At the r²SCAN with HSE06 band edges level, a Tb dopant on a Mg site (TbMg) in MgSO$_{4}$ (Pnma) (in the growth environment that most promotes this defect) shows a formation energy with Fermi level in mid gap of 1.53 eV. At the r²SCAN with HSE06 band edges level, a F dopant on an O site (FO) in Y$_{4}$Al$_{2}$O$_{9}$ (yttrium aluminum oxide) (P2$_{1}$/c) (site 4e, (x, y, z) = (0.08, 0.51, 0.39), μ limit with the lowest defect E$_{form}$) shows a formation energy with Fermi level in mid gap of -1.19 eV. At the r²SCAN+rVV10 with HSE06 band edges level, Pd vacancy in LaPdBi (F-43m) (in the growth that favours it most) shows a formation energy with Fermi level in mid gap of 0.23 eV. At the r²SCAN with HSE06 band edges level, a Mg dopant on an Y site (MgY) in YSc$_{5}$N$_{6}$ (yttrium scandium nitride) (C2/m) (in the growth environment that most promotes this defect) shows a formation energy with Fermi level in mid gap of 0.48 eV. According to r²SCAN with HSE06 band edges, an O antisite on the Br site (OBr) in TbBi$_{2}$O$_{4}$Br (P4/mmm) (in the growth environment that most promotes this defect) (remark: further charges may be stable) has a formation energy with Fermi level in mid gap of 1.46 eV. According to r²SCAN with HSE06 band edges, Cl on S's site in CaHfS3 (Pnma) (site 4c at 0.47 0.25 0.62, in the growth that favours it most) has a formation energy with Fermi level in mid gap of -0.28 eV. According to r²SCAN+rVV10 with HSE06 band edges, a Cd vacancy defect (VCd) in MgCdSe$_{2}$ (magnesium cadmium selenide) (P$\bar{4}$m2) (in the growth environment that most promotes this defect) has a formation energy with Fermi level in mid gap of 1.95 eV. According to r²SCAN with HSE06 band edges, N on S's site in CaZnOS (P63mc) (in the growth that favours it most) has a formation energy with Fermi level in mid gap of 1.73 eV. According to r²SCAN with HSE06 band edges, Bi vacancy in BiO2 (C2/c) (site 4e at 0 0.23 0.25, in equilibrium with the phases into which the crystal would decompose) (remark: further charges may be stable) has a formation energy with Fermi level in mid gap of 3.96 eV. At the r²SCAN with HSE06 band edges level, a S dopant on a P site (SP) in Na3As-type Li$_{3}$P (in the growth environment that most promotes this defect) shows a formation energy with Fermi level in mid gap of -0.30 eV. At the r²SCAN with HSE06 band edges level, a N dopant on a S site (NS) in stannite CuZn$_{2}$InS$_{4}$ (I$\bar{4}$2m) (in the growth environment that most promotes this defect) (remark: further charges may be stable) shows a formation energy with Fermi level in mid gap of 2.41 eV. According to r²SCAN with HSE06 band edges, an O dopant on a P site (OP) in CaCuP (calcium copper phosphide) (P6$_{3}$/mmc) (in the growth environment that most promotes this defect) has a formation energy with Fermi level in mid gap of 3.70 eV. At the r²SCAN with HSE06 band edges level, a Mg vacancy defect (VMg) in low-pressure Mg$_{3}$BN$_{3}$ (4f site at (1/3, 2/3, 0.12), at the chemical potential limit minimizing the defect formation energy) shows a formation energy with Fermi level in mid gap of 3.66 eV. At the r²SCAN with HSE06 band edges level, Eu on Sb's site in BaSbO2Cl (Cmcm) (in the growth that favours it most) (remark: further charges may be stable) shows a formation energy with Fermi level in mid gap of 1.07 eV. According to r²SCAN with HSE06 band edges, a Si antisite on the Cu site (SiCu) in Cu$_{2}$SiSeS$_{2}$ (Imm2) (in the growth environment that most promotes this defect) (remark: further charges may be stable) has a formation energy with Fermi level in mid gap of 2.90 eV. At the r²SCAN+rVV10 with HSE06 band edges level, Tm on Hg's site in HgZn2Se3 (Cc) (in the growth that favours it most) shows a formation energy with Fermi level in mid gap of 1.14 eV.